hybrid DFT (HSE06) run on CuCdGaS3 (copper cadmium gallium sulfide) (C2221, #20), window: 150 450 (remark: with a line 92% as strong at 325 cm⁻¹) finished: position of the strongest Raman peak between 150 and 450 cm⁻¹ (HSE06) = 263 cm-1